{"formula": "V3MoO6", "sg": "R3", "case": "start: r²SCAN+U", "xc": "spin-polarised G₀W₀@r2SCAN+U (with PBEsol+U's spin-orbit coupling added)", "E_g (G0W0+SOC, starting from r2SCAN+U) [eV]": 1.15, "splitting between majority- and minority-spin conduction band minima (r²SCAN+U+G0W0, SOC included) [eV]": 0.00, "onset of empty d states above the conduction band bottom in r2SCAN+U-based G0W0 with spin-orbit interaction [eV]": 0.00}